Calculated properties

Q: What does r2SCAN give for orthorhombic Ga$_{5}$Mg in #65?
A: The gallium 4s occupation number per atom is 1.3, the gallium 4s band centre (filled states only, Fermi level at zero) is -5.45 eV, the gallium 4p occupation number per atom is 2.0 and the gallium 4p band centre (filled states only, Fermi level at zero) is -4.19 eV.

Task: estimate the r2SCAN result for Ti2Pt4Zn3 in C2/m.
Answer: interband imaginary permittivity ε″ at 0.5 eV 43, interband imaginary permittivity ε″ at 0.75 eV 37, interband imaginary permittivity ε″ at 1 eV 33, interband imaginary permittivity ε″ at 1.25 eV 30, interband imaginary permittivity ε″ at 1.5 eV 29 and interband imaginary permittivity ε″ at 2 eV 24

Q: What does r2SCAN give for tetragonal Al$_{2}$HfTa in #123?
A: The electronic DOS at the Fermi energy is 0.52 per eV per atom.

Q: What does r²SCAN+DMFT at 600 K, paramagnetic give for Ni3Pd6Te in C2/m (double counting: following, bands: r2scan, kelvin: 600)?
A: The paramagnetic DMFT band gap is 0.0 eV, the maximum persistent local magnetic moment along one axis in the paramagnetic state (DMFT) is 0.68 μ_B and the largest single-axis instantaneous local moment from dynamical mean-field theory is 1.15 μ_B.

Q: What does r²SCAN+rVV10 with HSE06 band edges give for F on Se's site in Cd2SeS in P-4m2 (in the growth that favours it most) (remark: further charges may be stable)?
A: The charge-state +1 formation energy (E$_{F}$ at the VB maximum) is -0.32 eV and the charge-state -1 formation energy (E$_{F}$ at the VB maximum) is 3.03 eV.

Q: What does PBEsol give for monoclinic ordered In$_{0.5}$Ga$_{0.5}$Y$_{2}$As$_{3}$ in #8?
A: The V/N is 27.8 Å3/atom.

Task: estimate the PBEsol result for CdHOBr in P63mc.
Answer: V/N 16.0 Å3/atom

Q: What does r2SCAN give for orthorhombic B$_{3}$NbTa in #38 (1/1 superlattice)?
A: The V/N is 10.0 Å3/atom.

Q: What does MACE-MPA-0+D3(BJ) (machine-learned potential) give for monoclinic Cs$_{2}$PbTe$_{4}$Zn$_{2}$ in #12?
A: The wavenumber of the lowest-lying optical phonon at the Brillouin zone centre (negative if imaginary) is 34.31 cm⁻¹.

Q: What does r²SCANh give for cubic O$_{8}$SnSr$_{6}$ in #225?
A: The calculated lowest direct bandgap is 3.84 eV, the calculated fundamental gap including spin–orbit effects is 3.72 eV, the density is 4.96 g/cm3 and the energy above the convex hull of competing phases is 31 meV per atom.

Task: estimate the r2SCAN result for tetragonal BiSbTi$_{4}$ in #107.
Answer: interband imaginary permittivity ε″ at 3 eV 13 and interband imaginary permittivity ε″ at 5 eV 11

Task: estimate the revPBE result for antifluorite magnesium germanide in #225.
Answer: isotropic shear modulus 41.0 GPa, Young's modulus (isotropic average) 95.5 GPa, isotropic Poisson's ratio 0.165, elastic stiffness coefficient c$_{11}$ 104 GPa, elastic stiffness coefficient c$_{12}$ 19.2 GPa and elastic stiffness coefficient c$_{13}$ 19.2 GPa
In the lab, it shows a shear modulus of 46.8 GPa (Voigt average from measured stiffnesses), a C11 of 117.9 GPa and a C12 of 23 GPa (single crystal, 298 K, adiabatic).

Task: estimate the r2SCAN result for tetragonal BeS$_{2}$Zn in #115.
Answer: optical permittivity ε$_{opt}$ 5.21, ionic contribution to the dielectric constant 2.81, index of refraction 2.28, optical anisotropy Δn 0.026, reflectivity below the band gap 0.153 and electronic polarizability α$_{e}$ 9.41 Å³ per formula unit

Q: What does r2SCAN give for monoclinic Ca$_{2}$InZn$_{3}$ in #8?
A: The interband imaginary permittivity ε″ at 3 eV is 7.7 and the interband imaginary permittivity ε″ at 5 eV is 4.7.

Q: What does r2SCAN give for tetragonal magnesium indium sulfide in #91?
A: The electron density-of-states effective mass is 0.17 m₀, the N$_{c}$ at 300 K is 1.7e+18 cm⁻³, the energy separation between the two lowest conduction bands is 0.34 eV, the hole eff. mass is 1.2 m₀, the hole density-of-states effective mass is 3.0 m₀ and the effective density of states for holes at T = 300 K is 1.3e+20 cm⁻³.

Q: What does HSE06 give for trigonal ordered Al$_{0.5}$Ga$_{0.5}$P$_{0.75}$As$_{0.25}$ in #156?
A: The V/N is 21.1 Å3/atom.

Task: estimate the HSE06 result for trigonal Be$_{3}$S$_{4}$Te$_{2}$Zn$_{3}$ in #156.
Answer: average electron effective mass 0.24 m₀

Q: What does r2SCAN give for tetragonal SV$_{3}$ in #133?
A: The formation energy is -0.63 eV atom⁻¹.

Q: What does HSE06 give for the 14H-silicon carbide(10$\bar{1}$1) surface (terminated by Si (out of Si$_{2}$C$_{2}$) over SiC (out of Si$_{3}$C$_{3}$), C (out of SiC), Si (out of SiC), Si$_{2}$C$_{2}$ (out of Si$_{3}$C$_{3}$) and Si$_{2}$C$_{2}$, from the bulk band edges)?
A: The surface electron affinity χ is 3.45 eV.
As measured, SiC (phase not stated) has a surface electron affinity of 4 eV.

Task: estimate the r²SCAN+U result for rhombohedral CoO$_{6}$ReSr$_{2}$ in #148.
Answer: interband imaginary permittivity ε″ at 3 eV 1.1 and interband imaginary permittivity ε″ at 5 eV 3.5

Task: estimate the r2SCAN result for 2H-cuprous aluminate in #194.
Answer: a-axis length 2.843 Å, cell parameter along the c axis 11.32 Å, density 5.138 g/cm3, average nearest-neighbor distance ⟨d$_{NN}$⟩ 1.875 Å, shortest bond length from Cu to its first coordination sphere 1.866 Å and largest Cu–ligand distance in the first coordination shell 1.866 Å
Measurements on it find a = 2.863, c = 11.314 Å (delafossite, 2H). Measurements on CuAlO2 (rhombohedral, R-3m) find a density of 5.104 g/cm³ (X-ray).

Q: What does r2SCAN give for Sc3Se2S2 in C2/m?
A: The optical dielectric constant (real part, 633 nm) is 5.2 and the imaginary part of the dielectric function at 633 nm is 0.75.

Task: estimate the r²SCAN+rVV10 result for CdMnSe2 in P3m1.
Answer: net spin moment 0.00 Bohr magnetons per atom

Task: estimate the r²SCAN+rVV10 result for tetragonal RuO$_{2}$ (100) on top of W (110) [Im$\bar{3}$m].
Answer: ideal work of separation (W$_{sep}$) 4.94 J/m², shortest interatomic distance across the interface 2.04 Å and ΔΦ (RuO$_{2}$ relative to W) 0.789 eV

Q: What does vdW-DF2 give for orthorhombic C$_{5}$NbW$_{4}$ in #38?
A: The V/N is 11.4 Å3/atom.

Task: estimate the r²SCAN with HSE06 band edges result for Ag on Sr's site in SrAgAsO4 in Cmcm (remark: further charges may be stable).
Answer: zero-phonon line (ZPL) for electron capture at q = 0 1.74 eV, Franck-Condon shift d$_{FC}$ for capture of an electron by a center of charge 0 0.96 eV, mean phonon energy E$_{ph}$ for capture of an electron by the 0 charge state 52 meV, classical barrier for electron capture by multiphonon emission at a center of charge 0 0.16 eV, E$_{em}$ (radiative e⁻ capture, initial charge 0) 0.78 eV and emission FWHM at 300 K for electron capture in charge state 0 0.60 eV

Task: estimate the r2SCAN result for orthorhombic Rh$_{6}$Sc$_{5}$Zn in #71.
Answer: NN Sc–Rh separation 2.65 Å and NN Rh–Zn separation 2.74 Å

Task: estimate the r2SCAN result for Mg2Si5N8 in Cc (remark: signs depend on the cell's orientation).
Answer: piezoelectric coefficient d$_{11}$ -0.3 pC/N, piezoelectric coefficient d$_{12}$ 0.7 pC/N, piezoelectric coefficient d$_{13}$ 0.6 pC/N, piezoelectric coefficient d$_{15}$ 0.3 pC/N, piezoelectric coefficient d$_{24}$ 1.4 pC/N and piezoelectric coefficient d$_{26}$ 0.2 pC/N

Task: estimate the r²SCAN+rVV10 with HSE06 band edges result for BN/HfSe$_{2}$ bilayer.
Answer: E$_{c}$(BN) - E$_{c}$(HfSe$_{2}$) 3.72 eV

Q: What does r2SCAN give for Ti3NbZn2 in Cmmm?
A: The titanium 3d occupation number per atom is 3.0, the titanium 3d band centre (filled states only, Fermi level at zero) is -1.24 eV, the niobium 4d occupation number per atom is 4.7, the niobium 4d band centre (filled states only, Fermi level at zero) is -1.42 eV, the zinc 3d occupation number per atom is 9.9 and the zinc 3d band centre (filled states only, Fermi level at zero) is -7.09 eV.

Task: estimate the r²SCAN+rVV10 result for CsCl-type uranium antimonide.
Answer: optical dielectric constant (real part, 633 nm) 6.2 and imaginary part of the dielectric function at 633 nm 21

Q: What does HSE03 give for tetragonal Ni$_{8}$Sn in #139 (+3% equibiaxial strain in (001), other strain components zero) (remark: doubtful: it relaxed to a cell whose proportions differ from the given one's by over 8%)?
A: The electronic density of states near the Fermi level (within about 0.2 eV) is 0.464 states/eV per atom, the spin polarization near E$_{F}$ is -46.98 %, the largest single-site spin moment (m$_{max}$) is 0.834 μ_B, the elastic strain energy is 22.82 meV per atom and the average in-plane stress (tensile positive) is 8.887 GPa.